Simulation summary

HSE06 gives Na2OsF6 (P-31m) a computed minimum direct band gap of 2.29 eV.

r²SCAN+SOC gives electrons in K2PdC2 (P-3m1) a (PF/τ)_max (300 K) of 10 ×10¹⁰ W/(m K² s), a (PF/τ)_max (600 K) of 28 ×10¹⁰ W/(m K² s) and a (PF/τ)_max (900 K) of 46 ×10¹⁰ W/(m K² s).

r²SCAN with HSE06 band edges predicts that Co on Sc's site in Sc4SeS5 (C2/m) (site 4i at 0.18 0 0.12) has a zero-phonon line for electron capture in charge state +1 of 0.71 eV, a lattice relaxation energy for electron capture by the +1 charge state of 0.66 eV, an average vibrational quantum for electron capture by a centre of charge +1 of 27 meV, a HR factor S, lower limit (e⁻ capture, charge state +1) of 24.4 and a classical barrier for nonradiative electron capture in the +1 charge state of 0.00 eV.

r²SCAN with HSE06 band edges predicts that F on O's site in La3CoWO6S3 (P63/m) (remark: further charges may be stable) has a number of unpaired electrons in the +1 charge state of 0.00 and a number of unpaired electrons in the 0 charge state of 1.

r²SCAN+SOC gives MnPdAuIn (#216) an orbital moment μL of Mn for spins parallel to the a axis of -0.005 μ_B, an orbital moment μL of Pd for spins parallel to the a axis of 0.007 μ_B and an orbital moment μL of Au for spins parallel to the a axis of 0.020 μ_B.

HSE06 predicts that fluorite-type CoSi₂ (-1% axial strain in the [111] direction) has a computed VBM–CBM gap of 0.00 eV.

r²SCAN predicts that PdPtGa2 (P21) has a worst-axis ρ0λ of 25.3 ×10⁻¹⁶ Ω m².

r²SCAN+rVV10 predicts that C₂H₈ClNS (#14) has a formation energy from the elements of -0.35 eV atom⁻¹.

r²SCAN+rVV10 gives Gd-155 Mossbauer data on double perovskite Cs₂LiGdCl₆ a Gd IS (vs. SmPd₃ source) of 0.51 mm/s and an eQV_zz(Gd) of 0.00 mm/s.

r²SCAN gives Sn-119 Mossbauer data on Sr₂MnPt₄Sn₃ (#115) an average Mössbauer isomer shift (IS) referenced to CaSnO₃ or SnO₂ of 1.64 mm/s.

r²SCAN+rVV10 gives Li2HPO3·H2O (P21/c) an average volume of lithium atoms by Bader partitioning of 3.0 Å³, an average volume of hydrogen atoms by Bader partitioning of 4.5 Å³, an average volume of phosphorus atoms by Bader partitioning of 3.6 Å³ and an average volume of oxygen atoms by Bader partitioning of 17.4 Å³.

r²SCAN predicts that Ca₂Au₄Zn₃Ge (#115) has a N_3d(EF) of Ca in states/(eV·Ca atom) of 0.45, a N_5d(EF) of Au in states/(eV·Au atom) of 0.068, a N_3d(EF) of Zn in states/(eV·Zn atom) of 0.007, a N_4s(EF) of Ge in states/(eV·Ge atom) of 0.043 and a N_4p(EF) of Ge in states/(eV·Ge atom) of 0.47.